{"compound": "tetragonal YbBi2O4Br", "space_group": "P4/mmm", "method": "r2SCAN meta-GGA", "isochoric heat capacity (50 K) [J/(mol K)]": 52.8, "isochoric heat capacity (100 K) [J/(mol K)]": 96.0, "isochoric heat capacity (200 K) [J/(mol K)]": 147.2, "isochoric heat capacity (298 K) [J/(mol K)]": 171.2, "isochoric heat capacity (600 K) [J/(mol K)]": 191.2, "isochoric heat capacity (1000 K) [J/(mol K)]": 196.8}
{"compound": "rhombohedral LiSr4Tm3Se8", "space_group": "R-3m", "method": "r2SCAN+rVV10", "energy above hull [meV/atom]": 38, "states at Fermi level [per eV per atom]": 0.22, "unenhanced Sommerfeld coefficient [mJ/(mol K²)]": 8.3, "density [g/cm³]": 6.04}
{"compound": "TlBa5I5", "space_group": "C2/m", "method": "r2SCAN+rVV10", "energy above hull [meV/atom]": 23, "cohesive energy [eV/atom]": 3.43, "states at Fermi level [per eV per atom]": 0.21, "unenhanced Sommerfeld coefficient [mJ/(mol K²)]": 5.4, "density [g/cm³]": 4.83, "formation energy with spin-orbit coupling [eV/atom]": -1.549}
{"compound": "AgInGa2", "space_group": "C2/m", "method": "r2SCAN meta-GGA", "energy above hull [meV/atom]": 111, "cohesive energy [eV/atom]": 2.66, "states at Fermi level [per eV per atom]": 0.32, "unenhanced Sommerfeld coefficient [mJ/(mol K²)]": 3.04, "density [g/cm³]": 7.42}
{"compound": "orthorhombic Sc3Ge7", "space_group": "Cmmm", "method": "r2SCAN, harmonic", "ratio of the lowest phonon gap's upper edge to its lower (1 if there is no gap) by r2SCAN": 1, "zero-point energy by r2SCAN [meV per atom]": 29.0, "vibrational entropy at 298 K by r2SCAN [J/(mol K)]": 346}
{"compound": "Ca4RhCu3", "space_group": "Pmm2", "method": "r2SCAN meta-GGA", "energy above hull [meV/atom]": 23, "cohesive energy [eV/atom]": 3.37, "states at Fermi level [per eV per atom]": 0.52, "unenhanced Sommerfeld coefficient [mJ/(mol K²)]": 9.76, "density [g/cm³]": 4.06}
{"compound": "trigonal Ti2Nb4Mo3", "space_group": "P-3m1", "method": "r2SCAN meta-GGA", "energy above hull [meV/atom]": 54, "cohesive energy [eV/atom]": 5.82, "states at Fermi level [per eV per atom]": 1.21, "unenhanced Sommerfeld coefficient [mJ/(mol K²)]": 25.74, "density [g/cm³]": 8.31}
{"compound": "triclinic BiCuS", "space_group": "P1", "method": "r2SCAN meta-GGA", "vibrational entropy (50 K) [J/(mol K)]": 28.8, "vibrational entropy (100 K) [J/(mol K)]": 58.8, "vibrational entropy (200 K) [J/(mol K)]": 100.8, "vibrational entropy (298 K) [J/(mol K)]": 128.4, "vibrational entropy (600 K) [J/(mol K)]": 179.1, "vibrational entropy (1000 K) [J/(mol K)]": 217.2}
{"compound": "amorphous Sb45Ge18S31Se6", "method": "r2SCAN+rVV10", "remark": "a learned potential made the glass", "vibrational entropy at 300 K [k_B per atom]": 4.77, "zero-point energy [meV/atom]": 28.5}
{"compound": "orthorhombic Co3PdNi", "space_group": "Cmcm", "method": "PBEsol+DMFT", "electronic heat capacity coefficient γ [mJ/(mol K²)]": 89.00}
{"compound": "monoclinic Ni6Zn5Al", "space_group": "P2/m", "method": "r2SCAN meta-GGA", "energy above hull [meV/atom]": 0.0, "cohesive energy [eV/atom]": 3.56, "states at Fermi level [per eV per atom]": 0.29, "unenhanced Sommerfeld coefficient [mJ/(mol K²)]": 8.2, "density [g/cm³]": 8.43}
{"compound": "rhombohedral Pr4Si3S12", "space_group": "R3c", "method": "r2SCAN meta-GGA", "vibrational entropy (50 K) [J/(mol K)]": 65, "vibrational entropy (100 K) [J/(mol K)]": 182, "vibrational entropy (200 K) [J/(mol K)]": 393, "vibrational entropy (298 K) [J/(mol K)]": 549, "vibrational entropy (600 K) [J/(mol K)]": 857, "vibrational entropy (1000 K) [J/(mol K)]": 1092}
{"compound": "orthorhombic Sr2YGaS5", "space_group": "Cmc21", "method": "r2SCAN meta-GGA", "isochoric heat capacity (50 K) [J/(mol K)]": 58.5, "isochoric heat capacity (100 K) [J/(mol K)]": 130.5, "isochoric heat capacity (200 K) [J/(mol K)]": 189.9, "isochoric heat capacity (298 K) [J/(mol K)]": 207.0, "isochoric heat capacity (600 K) [J/(mol K)]": 219.6, "isochoric heat capacity (1000 K) [J/(mol K)]": 223.2}
{"compound": "tetragonal CaRh4P2", "space_group": "P42/mnm", "method": "r2SCAN meta-GGA", "energy above hull [meV/atom]": 44, "cohesive energy [eV/atom]": 5.24, "states at Fermi level [per eV per atom]": 0.45, "unenhanced Sommerfeld coefficient [mJ/(mol K²)]": 7.35, "density [g/cm³]": 8.12}
{"compound": "ErCu4Cd", "space_group": "F-43m", "method": "r2SCAN meta-GGA", "energy above hull [meV/atom]": 0.0, "states at Fermi level [per eV per atom]": 0.44, "unenhanced Sommerfeld coefficient [mJ/(mol K²)]": 6.18, "density [g/cm³]": 9.88}
{"compound": "harmunite (calcium ferrite) (CaFe2O4)", "method": "r2SCAN+U", "vibrational entropy (50 K) [J/(mol K)]": 3.5, "vibrational entropy (100 K) [J/(mol K)]": 21.0, "vibrational entropy (200 K) [J/(mol K)]": 74.9, "vibrational entropy (298 K) [J/(mol K)]": 123.9, "vibrational entropy (600 K) [J/(mol K)]": 231.0, "vibrational entropy (1000 K) [J/(mol K)]": 316.4, "experiment": "standard entropy = 34.74 cal/(mol K) (298 K)"}
{"compound": "monoclinic Rh5Zn", "space_group": "C2/m", "method": "r2SCAN meta-GGA", "energy above hull [meV/atom]": 47, "cohesive energy [eV/atom]": 4.88, "states at Fermi level [per eV per atom]": 1.22, "unenhanced Sommerfeld coefficient [mJ/(mol K²)]": 17.28, "density [g/cm³]": 11.74}
{"compound": "tetragonal Ca2YIn2", "space_group": "P4/mbm", "method": "r2SCAN meta-GGA", "energy above hull [meV/atom]": 99, "cohesive energy [eV/atom]": 3.06, "states at Fermi level [per eV per atom]": 0.49, "unenhanced Sommerfeld coefficient [mJ/(mol K²)]": 5.70, "density [g/cm³]": 4.33}
{"compound": "Co4Ni8Cu", "space_group": "C2/m", "method": "r2SCAN meta-GGA", "energy above hull [meV/atom]": 39, "cohesive energy [eV/atom]": 4.59, "states at Fermi level [per eV per atom]": 0.89, "unenhanced Sommerfeld coefficient [mJ/(mol K²)]": 27.3, "density [g/cm³]": 9.18}
{"compound": "Ca2Ni3IrGe4", "space_group": "P-4m2", "method": "r2SCAN meta-GGA", "energy above hull [meV/atom]": 13, "cohesive energy [eV/atom]": 4.67, "states at Fermi level [per eV per atom]": 0.38, "unenhanced Sommerfeld coefficient [mJ/(mol K²)]": 9.0, "density [g/cm³]": 7.50, "formation energy with spin-orbit coupling [eV/atom]": -0.585}
{"compound": "Cu6ZnIn", "space_group": "P-6m2", "method": "r2SCAN meta-GGA", "energy above hull [meV/atom]": 35, "cohesive energy [eV/atom]": 3.42, "states at Fermi level [per eV per atom]": 0.28, "unenhanced Sommerfeld coefficient [mJ/(mol K²)]": 5.28, "density [g/cm³]": 9.05}
{"compound": "tetragonal CoCuSn4", "space_group": "P4/mmm", "method": "r2SCAN meta-GGA", "energy above hull [meV/atom]": 68, "cohesive energy [eV/atom]": 3.54, "states at Fermi level [per eV per atom]": 0.31, "unenhanced Sommerfeld coefficient [mJ/(mol K²)]": 4.38, "density [g/cm³]": 8.00, "formation energy with spin-orbit coupling [eV/atom]": 0.071}
{"compound": "Mg15Sb", "space_group": "P-6m2", "method": "r2SCAN meta-GGA", "energy above hull [meV/atom]": 49, "cohesive energy [eV/atom]": 1.79, "states at Fermi level [per eV per atom]": 0.35, "unenhanced Sommerfeld coefficient [mJ/(mol K²)]": 13.3, "density [g/cm³]": 2.23, "formation energy with spin-orbit coupling [eV/atom]": -0.031}
{"compound": "hexagonal Sc2AlN", "space_group": "P63/mmc", "method": "r2SCAN meta-GGA", "energy above hull [meV/atom]": 118, "cohesive energy [eV/atom]": 5.35, "states at Fermi level [per eV per atom]": 0.54, "unenhanced Sommerfeld coefficient [mJ/(mol K²)]": 5.08, "density [g/cm³]": 3.37}